{"formula": "V2O5", "sg": "P-1", "case": "Lu substituting for V (5-fold site), 1 in 8", "xc": "optB86b-vdW+U", "remark": "doubtful: the moment doesn't fit the electron count, so bands are partly filled on this k-mesh", "net spin moment of the cell [μB]": 1.804, "largest spin moment on one atom [μB]": 0.820}